Computed values

| compound | symmetry | system | theory | remark | result | measured |
|---|---|---|---|---|---|---|
| V2MnO5 | Cmcm | temperature: 300 | Boltzmann equation in the hybrid HSE06 | without scattering by spins | mean lattice thermal conductivity at 300 K by the Boltzmann equation in HSE06 4.87 W/(m K); lattice thermal conductivity in HSE06 at 300 K in the worst direction 3.45 W/(m K); ratio of the lattice thermal conductivity in HSE06 at 300 K in the best direction to that in the worst 1.73 | - |
| BiAc3O7 | Cmcm | temperature: 300 | Boltzmann equation in the hybrid HSE06 | - | mean lattice thermal conductivity at 300 K by the Boltzmann equation in HSE06 2.25 W/(m K); lattice thermal conductivity in its worst direction at 300 K by the Boltzmann equation in HSE06 1.72 W/(m K); ratio of the best direction's lattice thermal conductivity to the worst's at 300 K by the Boltzmann equation in HSE06 1.74; mean width of the phonons, as a share of their frequency, at 300 K by the Boltzmann equation in HSE06 5.38 %; share of the lattice thermal conductivity that is tunnelling between modes at 300 K by the Boltzmann equation in HSE06 18.10 % | - |
| Cd2BaSb2 | Pnma | temperature: 300 | Boltzmann equation in the hybrid HSE06 | - | mean lattice thermal conductivity at 300 K by the Boltzmann equation in HSE06 0.59 W/(m K); lattice thermal conductivity in its worst direction at 300 K by the Boltzmann equation in HSE06 0.43 W/(m K); ratio of the best direction's lattice thermal conductivity to the worst's at 300 K by the Boltzmann equation in HSE06 2.07; mean width of the phonons, as a share of their frequency, at 300 K by the Boltzmann equation in HSE06 4.45 %; share of the lattice thermal conductivity that is tunnelling between modes at 300 K by the Boltzmann equation in HSE06 24.61 % | - |
| HfO2 | P42/nmc | temperature: 300 | Boltzmann equation in the hybrid HSE06 | - | mean lattice thermal conductivity at 300 K by the Boltzmann equation in HSE06 4.13 W/(m K); lattice thermal conductivity in its worst direction at 300 K by the Boltzmann equation in HSE06 3.76 W/(m K); ratio of the best direction's lattice thermal conductivity to the worst's at 300 K by the Boltzmann equation in HSE06 1.15; mean width of the phonons, as a share of their frequency, at 300 K by the Boltzmann equation in HSE06 7.01 %; share of the lattice thermal conductivity that is tunnelling between modes at 300 K by the Boltzmann equation in HSE06 10.91 % | HfO2 (phase not stated): thermal conductivity 1.67 W/(m K) (311 K) |